Crystal; Space group; Functional; Result
tetragonal Hf2Y2O5S2; I4/mmm; r²SCAN; "principal EFG component V_zz at the Y site 0.52 ×10²¹ V/m²; η_Q(Y) 0.00; principal EFG component V_zz at the Hf site 12.7 ×10²¹ V/m²; η_Q(Hf) 0.00; Hf quadrupolar coupling constant C_Q (absolute value) 1032 MHz; Hf NQR frequency ν_NQR (highest line) 221 MHz"
SrCeAgSe3; Cmcm; r2SCAN+rVV10; "principal EFG component V_zz at the Ag site 2.89 ×10²¹ V/m²; η_Q(Ag) 0.50; principal EFG component V_zz at the Sr site -2.90 ×10²¹ V/m²; η_Q(Sr) 0.36; Sr quadrupolar coupling constant C_Q (absolute value) 21.4 MHz; Sr NQR frequency ν_NQR (highest line) 3.53 MHz"
tetragonal Rh2NiMgC; P4/mmm; r²SCAN; "principal EFG component V_zz at the Mg site -0.62 ×10²¹ V/m²; η_Q(Mg) 0.00; Mg quadrupolar coupling constant C_Q (absolute value) 3.00 MHz; Mg NQR frequency ν_NQR (highest line) 0.900 MHz; principal EFG component V_zz at the Ni site 5.79 ×10²¹ V/m²; η_Q(Ni) 0.00"
hexagonal Al3Zn2Sr; P6/mmm; r²SCAN; "principal EFG component V_zz at the Sr site 1.57 ×10²¹ V/m²; η_Q(Sr) 0.00; Sr quadrupolar coupling constant C_Q (absolute value) 11.6 MHz; Sr NQR frequency ν_NQR (highest line) 1.93 MHz; principal EFG component V_zz at the Zn site -4.37 ×10²¹ V/m²; η_Q(Zn) 0.00"
tetragonal Ag2Mg2Y; I4/mmm; r²SCAN; "principal EFG component V_zz at the Y site 4.07 ×10²¹ V/m²; η_Q(Y) 0.00; principal EFG component V_zz at the Mg site -0.73 ×10²¹ V/m²; η_Q(Mg) 0.00; Mg quadrupolar coupling constant C_Q (absolute value) 3.51 MHz; Mg NQR frequency ν_NQR (highest line) 1.05 MHz"
TlHgScBr6; P312; r2SCAN+rVV10; "principal EFG component V_zz at the Tl site -1.24 ×10²¹ V/m²; η_Q(Tl) 0.00; principal EFG component V_zz at the Sc site -0.36 ×10²¹ V/m²; η_Q(Sc) 0.00; Sc quadrupolar coupling constant C_Q (absolute value) 1.92 MHz; Sc NQR frequency ν_NQR (highest line) 0.412 MHz"
LaScMoO6; P312; r²SCAN; "principal EFG component V_zz at the O site 1.33 ×10²¹ V/m²; η_Q(O) 0.67; O quadrupolar coupling constant C_Q (absolute value) 0.823 MHz; O NQR frequency ν_NQR (highest line) 0.230 MHz"
triclinic CuAs2F12; P-1; r2SCAN+U+rVV10; "principal EFG component V_zz at the Cu site 27.3 ×10²¹ V/m²; η_Q(Cu) 0.63; Cu quadrupolar coupling constant C_Q (absolute value) 145 MHz; Cu NQR frequency ν_NQR (highest line) 77.2 MHz; principal EFG component V_zz at the As site 4.09 ×10²¹ V/m²; η_Q(As) 0.38"
TeSe5; C2; r2SCAN+rVV10; "principal EFG component V_zz at the Te site -83.7 ×10²¹ V/m²; η_Q(Te) 0.24"
monoclinic CuPtNi3; C2/m; r²SCAN; "principal EFG component V_zz at the Cu site -2.14 ×10²¹ V/m²; η_Q(Cu) 0.16; Cu quadrupolar coupling constant C_Q (absolute value) 11.4 MHz; Cu NQR frequency ν_NQR (highest line) 5.71 MHz"
trigonal Al2GaY3; P-3m1; r²SCAN; "principal EFG component V_zz at the Ga site 0.88 ×10²¹ V/m²; η_Q(Ga) 0.00; Ga quadrupolar coupling constant C_Q (absolute value) 3.65 MHz; Ga NQR frequency ν_NQR (highest line) 1.82 MHz; principal EFG component V_zz at the Al site -0.16 ×10²¹ V/m²; η_Q(Al) 0.00"
orthorhombic CuYOS; Pmmn; r²SCAN; "principal EFG component V_zz at the Y site 4.26 ×10²¹ V/m²; η_Q(Y) 0.51; principal EFG component V_zz at the Cu site 1.25 ×10²¹ V/m²; η_Q(Cu) 0.96; Cu quadrupolar coupling constant C_Q (absolute value) 6.63 MHz; Cu NQR frequency ν_NQR (highest line) 3.79 MHz"